Calculated properties

Formula, Space group, Functional, Remark, Result
Os3PuB2, P6/mmm, r2SCAN meta-GGA, -, net moment 0.00 μB/formula unit
Mn2Hf, P63/mmc, r2SCAN meta-GGA, -, net moment per formula unit 0.00 μB
Sc4Ge2AsSe, R-3m, r2SCAN meta-GGA, -, M_tot per f.u. 0.00 μB
Ni4Co3, I4/mmm, r2SCAN meta-GGA, -, net magnetic moment 8.19 μB per formula unit
Ba24Bi15PaO64, R3m, r2SCAN meta-GGA, -, total magnetic moment per formula unit 0.00 μB
CuZn2GaSe4, I-4, r2SCAN meta-GGA, -, net moment per formula unit 0.00 μB
Fe2Co5, C2/m, DFT (PBE), -, total spin moment 13.31 μB/formula unit
AuAsS, P21, rev-vdW-DF2, -, net moment per formula unit 0.00 μB
bismuth cobaltate, R-3, r²SCAN+U, -, M_tot per f.u. 0.00 μB
Os2YGe2, I4/mmm, r2SCAN meta-GGA, -, net magnetic moment 0.00 μB/formula unit
Ba2Sb2Te5, P212121, HSEsol, -, magnetic moment 0.00 μB per formula unit
InCr3N4, Pm-3m, DFT-LDA, not the ground state, total magnetic moment per formula unit 7.44 μB
Eu2OTe, R-3m, DFT (PBE), another spin order may be lower, net magnetic moment 14.00 μB/formula unit
FeLiSb, P4/nmm, DFT (PBEsol), another spin order may be lower, net magnetic moment 2.13 μB per formula unit
AuAgRb2Br6, C2/m, HSEsol, -, magnetic moment per formula unit 0.00 μB
W2MnB2, P4/mbm, r2SCAN meta-GGA, -, magnetic moment 0.00 μB/formula unit
Co7CuCa2Sr6O24, P1, r²SCAN+U, -, total spin moment 18.89 μB/formula unit
Sb2Te3, C2/m, r²SCAN+rVV10, -, net moment 0.00 μB/formula unit
thorium nitride fluoride, R-3m, r²SCAN+D4, -, magnetic moment per formula unit 0.00 μB
BaSeS, C2/m, r²SCAN+rVV10, -, M_tot 0.00 μB per formula unit
Ni12Eu2P7, P-6, r2SCAN meta-GGA, -, magnetic moment 0.04 μB/formula unit
B2H2S3, P-1, r²SCAN+D4, -, magnetic moment per formula unit 0.00 μB
G-phase Fe16Nb6Si7, -, r2SCAN meta-GGA, -, magnetic moment 0.00 μB per formula unit
NiCoFe6, P4/mmm, DFT-LDA, another spin order may be lower, magnetic moment 17.31 μB/formula unit